NaGe3P3 (Pmc21) | r2SCAN+rVV10 | cell volume (14 atoms) 317.1 Å³
La2AcO4Br (P4/mmm) | HSE06 | cell volume 167.1 Å³ | number of formula units Z 1
AlMo4GeC2 (P-6m2) | r2SCAN | cell volume (Z = 1) 106.2 Å³
Mg7Sb (P-6m2) | MACE-MPA-0 (machine-learned potential) | cell volume 185.0 Å³ | number of atoms in the cell 8